Computed values

Task: estimate the LAK result for Cr3Si (space group Pm-3n) (remark: in its own antiferromagnetic order).
Answer: total magnetic moment per formula unit 0.00 μB